Simulation summary

Y₈CAs₃Se₃ in No. 166 by r2SCAN+rVV10 → absorption of a small sphere in water (400 to 700 nm) 12 μm²/μm³, absorption of a small sphere in water (700 to 1350 nm) 18 μm²/μm³
Sc₂ZrRu₃ in No. 164 by r²SCAN → absorption of a small sphere in water (400 to 700 nm) 12 μm²/μm³, absorption of a small sphere in water (700 to 1350 nm) 8.8 μm²/μm³
Hf2Co3Zn in R-3m by r²SCAN → absorption of a small sphere in water (400 to 700 nm) 13 μm²/μm³, absorption of a small sphere in water (700 to 1350 nm) 4.2 μm²/μm³
LaCo2BP in I4mm by r²SCAN → absorption of a small sphere in water (400 to 700 nm) 17 μm²/μm³, absorption of a small sphere in water (700 to 1350 nm) 5.2 μm²/μm³
Rh₂ZnSn in No. 123 by r²SCAN → absorption of a small sphere in water (400 to 700 nm) 17 μm²/μm³, absorption of a small sphere in water (700 to 1350 nm) 6.1 μm²/μm³
Sc₃Pt₄Ge₄ in No. 71 by r²SCAN → absorption of a small sphere in water (400 to 700 nm) 11 μm²/μm³, absorption of a small sphere in water (700 to 1350 nm) 3.5 μm²/μm³
CaLaAgZn in No. 216 by r²SCAN → absorption of a small sphere in water (400 to 700 nm) 31 μm²/μm³, absorption of a small sphere in water (700 to 1350 nm) 8.4 μm²/μm³
Ag₃ZnIn₂ in No. 15 by r²SCAN → absorption of a small sphere in water (400 to 700 nm) 9.0 μm²/μm³, absorption of a small sphere in water (700 to 1350 nm) 2.8 μm²/μm³
CaAu₄Zn in No. 63 by r²SCAN → absorption of a small sphere in water (400 to 700 nm) 26 μm²/μm³, absorption of a small sphere in water (700 to 1350 nm) 2.8 μm²/μm³
TiRhPdAu in No. 47 by r²SCAN → absorption of a small sphere in water (400 to 700 nm) 7.8 μm²/μm³, absorption of a small sphere in water (700 to 1350 nm) 1.7 μm²/μm³
HfZr₂Ni in No. 63 by r²SCAN → absorption of a small sphere in water (400 to 700 nm) 14 μm²/μm³, absorption of a small sphere in water (700 to 1350 nm) 3.7 μm²/μm³
Pd₆BiSe in No. 166 by r²SCAN → absorption of a small sphere in water (400 to 700 nm) 16 μm²/μm³, absorption of a small sphere in water (700 to 1350 nm) 5.8 μm²/μm³
Ca₂LaGeN in No. 123 by r²SCAN → absorption of a small sphere in water (400 to 700 nm) 10 μm²/μm³, absorption of a small sphere in water (700 to 1350 nm) 4.5 μm²/μm³
Mg₂TiFeRh₄ in No. 123 by r²SCAN → absorption of a small sphere in water (400 to 700 nm) 11 μm²/μm³, absorption of a small sphere in water (700 to 1350 nm) 4.0 μm²/μm³
BaSrSb₂ in No. 8 by r2SCAN+rVV10 → absorption of a small sphere in water (400 to 700 nm) 9.0 μm²/μm³, absorption of a small sphere in water (700 to 1350 nm) 3.3 μm²/μm³
Ba₂SrZn₃ in No. 123 by r²SCAN → absorption of a small sphere in water (400 to 700 nm) 39 μm²/μm³, absorption of a small sphere in water (700 to 1350 nm) 7.2 μm²/μm³